First-principles data

HSE06+SOC gives electrons in Cu2BeSiTe4 (space group I-42m) a highest power factor normalised by the relaxation time at room temperature with a Seebeck coefficient of magnitude no less than 100 microvolts per K of 4.3 ×10¹⁰ W/(m K² s) and a highest power factor normalised by the relaxation time at 600 K with a Seebeck coefficient of magnitude no less than 100 microvolts per K of 16 ×10¹⁰ W/(m K² s).
r²SCAN+SOC predicts that electron transport in NaNbS2 (space group P63/mmc, No. 194) (remark: The undoped crystal's own electrons and holes change the coefficient by 10 μV/K or more up to 10¹⁹ per cm³ at 900 K, and the second set's often at heavier doping and lower temperature too. Those values hang on the gap, and on giving electrons and holes the same relaxation time. r2SCAN usually makes a gap too narrow. HSE06 gives these bands a gap of 1.12 eV) has a peak relaxation-time-normalized power factor at 600 K of 58 ×10¹⁰ W/(m K² s) and a peak relaxation-time-normalized power factor at 900 K of 87 ×10¹⁰ W/(m K² s).
r²SCAN+SOC gives holes in Cu2CdGeTe4 (space group I-42m, No. 121) (remark: The undoped crystal's own electrons and holes change the coefficient by 10 μV/K or more up to 10¹⁹ per cm³ at 300 K, up to 10²⁰ at 600 K and up to 10²⁰ at 900 K, and the second set's often at heavier doping and lower temperature too. Those values, of which some even have their sign reversed, hang on the gap, and on giving electrons and holes the same relaxation time. r2SCAN usually makes a gap too narrow. HSE06 gives these bands a gap of 0.48 eV) a peak relaxation-time-normalized power factor at room temperature of 4.4 ×10¹⁰ W/(m K² s), a peak relaxation-time-normalized power factor at 600 K of 17 ×10¹⁰ W/(m K² s) and a peak relaxation-time-normalized power factor at 900 K of 35 ×10¹⁰ W/(m K² s).
r²SCAN+SOC predicts that holes in Ba2PrSbO6 (space group Fm-3m, No. 225) has a peak relaxation-time-normalized power factor at room temperature of 34 ×10¹⁰ W/(m K² s), a peak relaxation-time-normalized power factor at 600 K of 57 ×10¹⁰ W/(m K² s) and a peak relaxation-time-normalized power factor at 900 K of 67 ×10¹⁰ W/(m K² s).
HSE06+SOC predicts that electron transport in Cu3TaTe3Se (space group R3m, No. 160) has a peak relaxation-time-normalized power factor at room temperature of 14 ×10¹⁰ W/(m K² s), a peak relaxation-time-normalized power factor at 600 K of 28 ×10¹⁰ W/(m K² s) and a peak relaxation-time-normalized power factor at 900 K of 36 ×10¹⁰ W/(m K² s).
r²SCAN+SOC predicts that holes in TlPt2S3 (space group P-3m1) (remark: The undoped crystal's own electrons and holes change the coefficient by 10 μV/K or more up to 10¹⁹ per cm³ at 900 K, and the second set's often at heavier doping and lower temperature too. Those values hang on the gap, and on giving electrons and holes the same relaxation time. r2SCAN usually makes a gap too narrow. HSE06 gives these bands a gap of 1.51 eV) has a peak relaxation-time-normalized power factor at room temperature of 21 ×10¹⁰ W/(m K² s), a peak relaxation-time-normalized power factor at 600 K of 36 ×10¹⁰ W/(m K² s) and a peak relaxation-time-normalized power factor at 900 K of 39 ×10¹⁰ W/(m K² s).
HSE06+SOC gives holes in Sc2SiO4(CO3) (space group P-1, No. 2) (remark: The holes are so heavy that they may hop rather than move in bands, which the calculation assumes) a peak relaxation-time-normalized power factor at room temperature of 9.7 ×10¹⁰ W/(m K² s), a peak relaxation-time-normalized power factor at 600 K of 11 ×10¹⁰ W/(m K² s) and a peak relaxation-time-normalized power factor at 900 K of 11 ×10¹⁰ W/(m K² s).
r²SCAN+SOC gives holes in AgCuAl2Te4 (space group I-42m, No. 121) (remark: The undoped crystal's own electrons and holes change the coefficient by 10 μV/K or more up to 10¹⁸ per cm³ at 900 K, and the second set's often at heavier doping and lower temperature too. Those values hang on the gap, and on giving electrons and holes the same relaxation time. r2SCAN usually makes a gap too narrow. HSE06 gives these bands a gap of 1.30 eV) a peak relaxation-time-normalized power factor at room temperature of 6.5 ×10¹⁰ W/(m K² s), a peak relaxation-time-normalized power factor at 600 K of 26 ×10¹⁰ W/(m K² s) and a peak relaxation-time-normalized power factor at 900 K of 49 ×10¹⁰ W/(m K² s).
HSE06+SOC predicts that holes in YBO2Se (space group Cmc21) has a peak relaxation-time-normalized power factor at room temperature of 6.9 ×10¹⁰ W/(m K² s), a peak relaxation-time-normalized power factor at 600 K of 13 ×10¹⁰ W/(m K² s) and a peak relaxation-time-normalized power factor at 900 K of 18 ×10¹⁰ W/(m K² s).
HSE06+SOC gives electron transport in Sr4MgRe2O12 (space group R-3m, No. 166) a peak relaxation-time-normalized power factor at room temperature of 23 ×10¹⁰ W/(m K² s), a peak relaxation-time-normalized power factor at 600 K of 30 ×10¹⁰ W/(m K² s) and a peak relaxation-time-normalized power factor at 900 K of 31 ×10¹⁰ W/(m K² s).
r²SCAN+SOC predicts that electron transport in Ca6Sn2NF (space group Fm-3m, No. 225) (remark: The undoped crystal's own electrons and holes change the coefficient by 10 μV/K or more up to 10¹⁸ per cm³ at 600 K and up to 10¹⁹ at 900 K, and the second set's often at heavier doping and lower temperature too. Those values hang on the gap, and on giving electrons and holes the same relaxation time. r2SCAN usually makes a gap too narrow. HSE06 gives these bands a gap of 0.51 eV) has a peak relaxation-time-normalized power factor at room temperature of 4.6 ×10¹⁰ W/(m K² s), a peak relaxation-time-normalized power factor at 600 K of 13 ×10¹⁰ W/(m K² s) and a peak relaxation-time-normalized power factor at 900 K of 22 ×10¹⁰ W/(m K² s).
r²SCAN+SOC predicts that holes in HgSnS (space group P21/m, No. 11) (remark: The undoped crystal's own electrons and holes change the coefficient by 10 μV/K or more up to 10²⁰ per cm³ at 300 K, up to 10²⁰ at 600 K and up to 10²⁰ at 900 K, and the second set's often at heavier doping and lower temperature too. Those values hang on the overlap, and on giving electrons and holes the same relaxation time. r2SCAN can close a real gap. HSE06 gives these bands no gap) has a peak relaxation-time-normalized power factor at room temperature of 9.3 ×10¹⁰ W/(m K² s), a peak relaxation-time-normalized power factor at 600 K of 21 ×10¹⁰ W/(m K² s) and a peak relaxation-time-normalized power factor at 900 K of 29 ×10¹⁰ W/(m K² s).